zinc-blende GaP, O atom occupying a P lattice site paired with a Si atom occupying a Ga lattice site (O_P–Si_Ga) / HSE06 hybrid DFT / net magnetic moment of the defect with charge +2 0 μB / net magnetic moment of the defect with charge 0 0 μB
zinc-blende Si0.5Ge0.5, B atom occupying a Si lattice site paired with a F interstitial (B_Si–F_i), an ordered alloy / HSE06 hybrid DFT (remark: B_Si–F_i(0) can rearrange into a lower defect; B_Si–F_i can rearrange into a lower defect) / net magnetic moment of the defect with charge 0 0 μB